{"formula": "rhombohedral NiO6Sc2Ti", "sg": "R3", "xc": "r2SCAN+U", "bulk modulus [GPa]": 188}
{"formula": "LiRhSe2", "sg": "P-3m1", "case": "at 4 GPa", "xc": "PET-OMAD-S (machine-learned potential)", "volume [Å³ per atom]": 16.4}
{"formula": "NbW2MoS8", "sg": "Pmm2", "xc": "PBEsol+DMFT", "largest lasting moment of a d shell in the paramagnet [μB]": 0.120, "largest instantaneous moment of a d shell [μB]": 1.740, "mass enhancement of the quasiparticles": 1.089}
{"formula": "trigonal Al2C4Ti3W3", "sg": "P3m1", "case": "+0.8% uniaxial strain along [0001]", "xc": "r2SCAN", "volume [Å³ per atom]": 12.3}
{"formula": "tetragonal Hf2O8SiZr", "sg": "P-42m", "xc": "GAM", "volume [Å³ per atom]": 10.7}
{"formula": "orthorhombic ordered InTe0.5S0.5 (110) surface", "sg": "Pmn21", "case": "15.6 Å film", "xc": "AM05", "surface electron affinity [eV]": 4.16}
{"formula": "monoclinic Cl2F4GeRb2", "sg": "C2/m", "xc": "r2SCAN", "energy above hull [meV/atom]": 54, "cohesive energy [eV/atom]": 3.77, "density [g/cm³]": 3.49}
{"formula": "cubic PtRhScSn", "sg": "F-43m", "xc": "HSE06", "computed band gap [eV]": 0.00}